Computed values

1. MoFe4Ni (space group F-43m, no. 216): DFT (r2SCAN) absorption of a small sphere in water (400 to 700 nm) 9.8 μm²/μm³, absorption of a small sphere in water (700 to 1350 nm) 3.4 μm²/μm³
2. Y2RuAl4Ge2 (space group I4/mmm, no. 139): DFT (r2SCAN) absorption of a small sphere in water (400 to 700 nm) 14 μm²/μm³, absorption of a small sphere in water (700 to 1350 nm) 6.3 μm²/μm³